Computed values

compound & space group & system & theory & remark & result \\
\hline
Hf₂PdSb₃ & P4̄m2, #115 & - & r²SCAN & - & resistivity rise at 300 K 0.35 % per K; resistivity at 77 K 8.4 μΩ cm; resistivity of 8nm wire along best of three axes at 300 K 51 μΩ cm; current weighted mean free path at 300 K 5.2 nm; Drude lifetime at 300 K 7.4 fs; electronic thermal conductivity by Wiedemann Franz at 300 K 17 W/(m K) \\
Sc₆SnS₄ & Cmcm, #63 & - & r²SCAN & - & mean Bader basin volume (Sc) 12.5 Å³; mean Bader basin volume (Sn) 39.5 Å³; mean Bader basin volume (S) 24.8 Å³ \\
La3Se4 on Si(111) & - & - & r²SCAN & - & interface energy 0.80 J/m² \\
La2CoP & Amm2 & - & r²SCAN & metallic, and in good metals electrons carry most of the heat & bulk over shear modulus 1.87; longitudinal sound speed 3.91 km/s; transverse sound speed 2.18 km/s; mean sound speed 2.43 km/s; Debye temperature 250 K; minimum lattice thermal conductivity 0.55 W/(m K) \\
Ga₂Al₂Sb₂O₉ & Pbam, #55 & - & r²SCAN shifted to the HSE06 gap & - & refractive index at 589 nm (along a) 1.98; refractive index at 589 nm (along b) 2.01; refractive index at 589 nm (along c) 1.99 \\
Cs₃Sr₂PaS₆ & C2/m, #12 & - & r²SCAN+rVV10 & - & formation energy -2.0 eV per atom \\
HfRuGe & Pnma, #62 & biaxial ε∥ = +0.5%, (100) plane & r²SCAN+SOC & - & density of states within about 0.4 eV of the Fermi level 0.342 states/eV per atom \\
W₅Mn₃ & I4/mmm, #139 & - & MS-B86bl & - & density of states within about 0.2 eV of the Fermi level 0.941 states/eV per atom; spin polarisation near the Fermi level -4.00 %; largest spin moment on one atom 1.473 μB \\
Sc₃RhPd₂Ga₃ & P6̄2m, #189 & - & OFR2 & doubtful: it includes the strain energy of another functional's geometry & formation energy -0.9 eV per atom \\
Ta₂NbGa & P4/mmm, #123 & - & r²SCAN & - & field gradient Vzz (Ta) -23.6 ×10²¹ V/m²; field gradient's asymmetry (Ta) 0.03; quadrupole coupling size (Ta) 1807 MHz; highest NQR line (Ta) 387 MHz; field gradient Vzz (Nb) -4.79 ×10²¹ V/m²; field gradient's asymmetry (Nb) 0.00 \\
TaGa₂Al(100) slab & I4/mmm, #139 & 11.4 Å thin film & optB88-vdW & - & work function 4.5 eV \\
Sr₂Si₂Se₅ & P2₁/c, #14 & P substituting for Se (PSe), site multiplicity 4, Wyckoff letter e, coordinates 0.09 0.08 0.94 & HSE06 & - & transition level above valence band (+1/-1) 0.99 eV; transition level below conduction band (+1/-1) 1.86 eV \\
C₅H₄O₂S₃ & P2₁/c, #14 & - & r²SCAN+rVV10 & - & energy above hull 347 meV/atom; cohesive energy 4.60 eV/atom; density 1.87 g/cm³ \\
La2YHfAs4 & P2/m & - & r²SCAN+rVV10 & - & field gradient Vzz (Y) 0.85 ×10²¹ V/m²; field gradient's asymmetry (Y) 0.74; field gradient Vzz (Hf) -3.36 ×10²¹ V/m²; field gradient's asymmetry (Hf) 0.68; quadrupole coupling size (Hf) 274 MHz; highest NQR line (Hf) 55.9 MHz \\
CS₂ & P4₂/mnm, #136 & - & r²SCAN+D3(BJ) & - & lowest optical phonon at the zone centre (negative if imaginary) 53.71 cm⁻¹ \\
CaTe2 & Pa-3 & interstitial H & HSE06 & further charges may be stable & transition level above valence band (+1/-1) 1.21 eV; transition level below conduction band (+1/-1) 1.38 eV \\